Calculated properties

When GeO$_{5}$Y$_{2}$ (Cmc2$_{1}$) is calculated with r2SCAN, the unit cell volume (Z = 4) is 428.1 Å³.
We ran r2SCAN on GaAl3O6 (Pna21) and found that its unit cell volume is 371.2 Å³, its number of formula units Z is 4 and its volume per atom is 9.280 Å³.
When CuLaOS (P4/nmm) is calculated with HSE06, the volume of the unit cell (8 atoms) is 135.9 Å³.
We ran r2SCAN on N$_{5}$Sc$_{4}$Ta (P6$_{3}$/mmc) and found that its unit-cell volume is 221.2 Å³ and its number of atoms in the cell is 20.
When MgOSc$_{2}$Ti (P4/mmm) is calculated with r2SCAN, the unit cell volume is 84.10 Å³ and the number of atoms in the cell is 5.
When O$_{5}$Se$_{2}$Sr (P$\bar{1}$) is calculated with r2SCAN+rVV10, the cell volume V (32 atoms) is 497.3 Å³ and the volume per atom is 15.54 Å³.
When I$_{5}$KLi$_{4}$ (I$\bar{4}$) is calculated with r2SCAN, the unit cell volume is 744.0 Å³ and the number of formula units Z is 2.
When Al$_{2}$ScTiZn$_{4}$ (P4/mmm) is calculated with PBEsol, the unit cell volume is 122.0 Å³ and the number of formula units Z is 1.
When Hf$_{2}$PdZn (P4/mmm) is calculated with PBEsol, the volume of the unit cell is 69.79 Å³, the number of formula units Z is 1 and the volume per atom is 17.45 Å³.
We ran LDA on MgO$_{3}$Sn (R3m) and found that its unit cell volume (hexagonal axes) is 193.1 Å³ and its number of atoms in the cell is 15.
We ran LDA on NiTi$_{2}$ (I4/mmm) and found that its cell volume V is 81.72 Å³ and its number of formula units Z is 2.
We ran r2SCAN on E-phase NiSiTi and found that its cell volume V is 155.3 Å³, its number of formula units Z is 4 and its volume per atom is 12.94 Å³.
We ran LDA on Ga$_{2}$In$_{2}$NSb$_{3}$ (P3m1) and found that its cell volume V (8 atoms) is 212.9 Å³.
We ran mBEEF on BaIr2O6 (P-31m) and found that its cell volume V is 136.5 Å³ and its number of formula units Z is 1.
When Cu$_{2}$NiZn (Fm$\bar{3}$m) is calculated with mBEEF, the conventional cell volume (16 atoms) is 185.6 Å³.
When Mn$_{2}$O$_{6}$Sc (P$\bar{3}$1m) is calculated with r2SCAN, the cell volume V (9 atoms) is 91.44 Å³.
We ran PBEsol on TiAgAl (Immm) and found that its volume of the unit cell is 193.2 Å³ and its number of atoms in the cell is 12.
When GeS (F$\bar{4}$3m) is calculated with LDA, the volume of the conventional unit cell (Z = 4) is 206.2 Å³ and the volume per atom is 25.78 Å³.
When Ag$_{5}$Pb (R32) is calculated with PBEsol, the cell volume (hexagonal axes, 18 atoms) is 328.5 Å³ and the volume per atom is 18.25 Å³.
We ran r2SCAN on CdNa$_{2}$O$_{4}$Pt (P2/m) and found that its volume of the conventional unit cell (8 atoms) is 96.08 Å³.
When 3C-CSi (F$\bar{4}$3m) is calculated with LDA, the unit cell volume is 81.74 Å³ and the number of formula units Z is 4.
We ran PBEsol on CuHfInIr (F$\bar{4}$3m) and found that its unit cell volume is 262.8 Å³, its number of atoms in the cell is 16 and its volume per atom is 16.42 Å³.
We ran rev-vdW-DF2 on Cl$_{3}$Ta (C2/m) and found that its cell volume (16 atoms) is 368.5 Å³ and its volume per atom is 23.03 Å³.
When AlInMgTe$_{4}$ (I$\bar{4}$) is calculated with PBEsol, the volume of the unit cell (14 atoms) is 468.2 Å³.